Simulation summary

When a cubic GaSb(100)/cubic InAs(100) stack, lattice match 3 is calculated with r²SCAN+rVV10, the shortest distance across is 2.49 Å. We ran r²SCAN+rVV10 on a cubic AcH2(110)/cubic GaAs(110) stack and found that its shortest distance across is 2.93 Å and its interface dipole is -2.65 eV. When a hexagonal WN(10-10)/InSe(0001) [P6_3/mmc] stack is calculated with r²SCAN+rVV10, the shortest distance across is 3.22 Å and the interface dipole is -0.00561 eV. We ran r²SCAN+rVV10 on a monoclinic CoGe(001)/tetragonal AlInP2(001) [zincblende (100)] stack and found that its shortest distance across is 2.23 Å. We ran r²SCAN+rVV10 on a hexagonal Tc(0001)/orthorhombic K2PtS2(011) stack and found that its shortest distance across is 2.38 Å and its interface dipole is 3.05 eV. We ran r²SCAN+rVV10 on a cubic VIr3(100)/orthorhombic Sr2Ta2O7(010) stack and found that its shortest distance across is 1.92 Å and its interface dipole is 1.94 eV. We ran r²SCAN+rVV10 on a hexagonal Ti(0001)/rhombohedral B6P(0001) stack and found that its shortest distance across is 2.32 Å and its interface dipole is -0.225 eV. We ran r²SCAN+rVV10 on a hexagonal Ru(0001)/cubic RbCl(100) stack and found that its shortest distance across is 2.74 Å and its interface dipole is 2.34 eV.